Simulation summary

[r²SCAN] La2GdMg3Ir2Pd (Amm2): ΔE_hull = 3 meV/atom, crystal binding energy relative to isolated atoms = 4.59 eV/atom, N(EF) = 0.59 per eV per atom, bare electronic specific heat coefficient γ = 12.51 mJ/(mol K²), D_calc = 8.28 g/cm³, ΔEf with SOC = -0.649 eV/atom
[r²SCAN] LiSrSi2 (Pnma): ΔE_hull = 0.0 meV/atom, crystal binding energy relative to isolated atoms = 3.65 eV/atom, N(EF) = 0.22 per eV per atom, bare electronic specific heat coefficient γ = 2.08 mJ/(mol K²), D_calc = 2.81 g/cm³
[r²SCAN] Sc3Cu4Si4 (Immm): ΔE_hull = 0.0 meV/atom, crystal binding energy relative to isolated atoms = 4.86 eV/atom, N(EF) = 0.20 per eV per atom, bare electronic specific heat coefficient γ = 5.2 mJ/(mol K²), D_calc = 5.08 g/cm³
[r²SCAN] YZrNi2P2 (P63/mmc): ΔE_hull = 0.0 meV/atom, crystal binding energy relative to isolated atoms = 5.62 eV/atom, N(EF) = 0.28 per eV per atom, bare electronic specific heat coefficient γ = 3.90 mJ/(mol K²), D_calc = 6.32 g/cm³
[r²SCAN] Cd3F4 (Cmmm): ΔE_hull = 50 meV/atom, crystal binding energy relative to isolated atoms = 3.05 eV/atom, N(EF) = 0.05 per eV per atom, bare electronic specific heat coefficient γ = 0.77 mJ/(mol K²), D_calc = 6.23 g/cm³
[r²SCAN] VFe3Al2 (Cmmm): ΔE_hull = 61 meV/atom, crystal binding energy relative to isolated atoms = 4.51 eV/atom, N(EF) = 0.62 per eV per atom, bare electronic specific heat coefficient γ = 8.76 mJ/(mol K²), D_calc = 6.30 g/cm³
[r²SCAN] ordered Hf0.2Ti0.8Zn (P4/mmm): ΔE_hull = 32 meV/atom, crystal binding energy relative to isolated atoms = 3.47 eV/atom, N(EF) = 0.25 per eV per atom, bare electronic specific heat coefficient γ = 1.16 mJ/(mol K²), D_calc = 7.37 g/cm³, ΔEf with SOC = -0.228 eV/atom
[r²SCAN] Mg2PdIn2 (I4/mmm): ΔE_hull = 58 meV/atom, crystal binding energy relative to isolated atoms = 2.80 eV/atom, N(EF) = 0.42 per eV per atom, bare electronic specific heat coefficient γ = 4.90 mJ/(mol K²), D_calc = 6.19 g/cm³
[r²SCAN] CaGaSi (P6_3/mmc): ΔE_hull = 0.0 meV/atom, crystal binding energy relative to isolated atoms = 3.73 eV/atom, N(EF) = 0.39 per eV per atom, bare electronic specific heat coefficient γ = 2.79 mJ/(mol K²), D_calc = 3.55 g/cm³ [experiment: CaGaSi (phase not stated): Sommerfeld coefficient = 3.9 mJ/(mol K²)]
[r²SCAN] L12 TiCo3: ΔE_hull = 44 meV/atom, crystal binding energy relative to isolated atoms = 4.88 eV/atom, N(EF) = 0.85 per eV per atom, bare electronic specific heat coefficient γ = 8.04 mJ/(mol K²), D_calc = 8.08 g/cm³
[r2SCAN+rVV10] PaOIBr (R3m): ΔE_hull = 2 meV/atom, crystal binding energy relative to isolated atoms = 5.55 eV/atom, N(EF) = 0.03 per eV per atom, bare electronic specific heat coefficient γ = 0.32 mJ/(mol K²), D_calc = 7.42 g/cm³, ΔEf with SOC = -2.388 eV/atom
[r²SCAN] Ti6Co7Ga16 (I4/mmm): ΔE_hull = 67 meV/atom, crystal binding energy relative to isolated atoms = 4.02 eV/atom, N(EF) = 0.50 per eV per atom, bare electronic specific heat coefficient γ = 33.9 mJ/(mol K²), D_calc = 7.52 g/cm³
[r²SCAN] Ca3LaCo8P8 (P4/mmm): ΔE_hull = 1 meV/atom, crystal binding energy relative to isolated atoms = 4.65 eV/atom, N(EF) = 0.50 per eV per atom, bare electronic specific heat coefficient γ = 23.8 mJ/(mol K²), D_calc = 5.60 g/cm³
[r²SCAN] Hf2GaAl6 (C2/m): ΔE_hull = 109 meV/atom, crystal binding energy relative to isolated atoms = 4.41 eV/atom, N(EF) = 0.28 per eV per atom, bare electronic specific heat coefficient γ = 6.03 mJ/(mol K²), D_calc = 6.32 g/cm³, ΔEf with SOC = -0.287 eV/atom
[r²SCAN] Ba2Sr6Pt (Fm-3m): ΔE_hull = 5 meV/atom, crystal binding energy relative to isolated atoms = 2.55 eV/atom, N(EF) = 0.70 per eV per atom, bare electronic specific heat coefficient γ = 14.76 mJ/(mol K²), D_calc = 3.49 g/cm³, ΔEf with SOC = -0.257 eV/atom
[r2SCAN+rVV10] Hg2SnI2 (Cmmm): ΔE_hull = 62 meV/atom, crystal binding energy relative to isolated atoms = 1.82 eV/atom, N(EF) = 0.07 per eV per atom, bare electronic specific heat coefficient γ = 0.85 mJ/(mol K²), D_calc = 7.14 g/cm³, ΔEf with SOC = -0.227 eV/atom
[r²SCAN] Ti6Al2N (I4/mmm): ΔE_hull = 45 meV/atom, crystal binding energy relative to isolated atoms = 5.14 eV/atom, N(EF) = 0.87 per eV per atom, bare electronic specific heat coefficient γ = 18.45 mJ/(mol K²), D_calc = 4.34 g/cm³
[r²SCAN] BaPdAg2In4 (R-3m): ΔE_hull = 86 meV/atom, crystal binding energy relative to isolated atoms = 3.04 eV/atom, N(EF) = 0.40 per eV per atom, bare electronic specific heat coefficient γ = 7.52 mJ/(mol K²), D_calc = 7.73 g/cm³
[r²SCAN] Mg14TiCu (Amm2): ΔE_hull = 80 meV/atom, crystal binding energy relative to isolated atoms = 1.97 eV/atom, N(EF) = 0.41 per eV per atom, bare electronic specific heat coefficient γ = 15.5 mJ/(mol K²), D_calc = 2.22 g/cm³
[r²SCAN] LaPdAl2 (Cmcm): ΔE_hull = 24 meV/atom, crystal binding energy relative to isolated atoms = 4.57 eV/atom, N(EF) = 0.75 per eV per atom, bare electronic specific heat coefficient γ = 7.12 mJ/(mol K²), D_calc = 5.67 g/cm³
[r2SCAN+rVV10] ordered ZrGe0.5Si0.5Te (P-4m2): ΔE_hull = 4 meV/atom, crystal binding energy relative to isolated atoms = 5.22 eV/atom, N(EF) = 0.19 per eV per atom, bare electronic specific heat coefficient γ = 1.38 mJ/(mol K²), D_calc = 6.60 g/cm³, ΔEf with SOC = -0.910 eV/atom
[r²SCAN] Zr2CoAl3 (P6_3/mmc): ΔE_hull = 3 meV/atom, crystal binding energy relative to isolated atoms = 5.04 eV/atom, N(EF) = 0.41 per eV per atom, bare electronic specific heat coefficient γ = 5.88 mJ/(mol K²), D_calc = 5.37 g/cm³
[r²SCAN] Sr3Ag4In4 (Immm): ΔE_hull = 41 meV/atom, crystal binding energy relative to isolated atoms = 2.80 eV/atom, N(EF) = 0.42 per eV per atom, bare electronic specific heat coefficient γ = 10.9 mJ/(mol K²), D_calc = 6.60 g/cm³
[r2SCAN+rVV10] Y4NiTeSe2 (P2/m): ΔE_hull = 97 meV/atom, crystal binding energy relative to isolated atoms = 5.23 eV/atom, N(EF) = 0.59 per eV per atom, bare electronic specific heat coefficient γ = 11.12 mJ/(mol K²), D_calc = 5.84 g/cm³, ΔEf with SOC = -1.454 eV/atom
[r²SCAN] Ti2Rh6H (Fm-3m): ΔE_hull = 0.0 meV/atom, crystal binding energy relative to isolated atoms = 5.55 eV/atom, N(EF) = 0.50 per eV per atom, bare electronic specific heat coefficient γ = 10.62 mJ/(mol K²), D_calc = 10.43 g/cm³
[r²SCAN] YSc2MgPt2 (P-3m1): ΔE_hull = 60 meV/atom, crystal binding energy relative to isolated atoms = 5.18 eV/atom, N(EF) = 0.66 per eV per atom, bare electronic specific heat coefficient γ = 9.42 mJ/(mol K²), D_calc = 8.03 g/cm³, ΔEf with SOC = -0.961 eV/atom
[r²SCAN] Mg5In6Al (Immm): ΔE_hull = 36 meV/atom, crystal binding energy relative to isolated atoms = 2.29 eV/atom, N(EF) = 0.36 per eV per atom, bare electronic specific heat coefficient γ = 10.1 mJ/(mol K²), D_calc = 5.17 g/cm³
[r²SCAN] YSc2MgZn4 (R-3m): ΔE_hull = 64 meV/atom, crystal binding energy relative to isolated atoms = 2.79 eV/atom, N(EF) = 0.65 per eV per atom, bare electronic specific heat coefficient γ = 12.32 mJ/(mol K²), D_calc = 5.01 g/cm³
[r²SCAN] ZrNiPtZn (I-4m2): ΔE_hull = 71 meV/atom, crystal binding energy relative to isolated atoms = 5.04 eV/atom, N(EF) = 0.35 per eV per atom, bare electronic specific heat coefficient γ = 3.32 mJ/(mol K²), D_calc = 11.24 g/cm³, ΔEf with SOC = -0.658 eV/atom
[r²SCAN] HfMnFe (Imma): ΔE_hull = 59 meV/atom, crystal binding energy relative to isolated atoms = 4.92 eV/atom, N(EF) = 0.57 per eV per atom, bare electronic specific heat coefficient γ = 4.05 mJ/(mol K²), D_calc = 10.96 g/cm³, ΔEf with SOC = -0.170 eV/atom
[r2SCAN+rVV10] Ba2PtAgN (P4/mmm): ΔE_hull = 71 meV/atom, crystal binding energy relative to isolated atoms = 4.28 eV/atom, N(EF) = 0.36 per eV per atom, bare electronic specific heat coefficient γ = 4.20 mJ/(mol K²), D_calc = 7.76 g/cm³, ΔEf with SOC = -0.568 eV/atom
[r²SCAN] ErV2Al20 (Fd-3m): ΔE_hull = 0.0 meV/atom, N(EF) = 0.34 per eV per atom, bare electronic specific heat coefficient γ = 18.6 mJ/(mol K²), D_calc = 3.62 g/cm³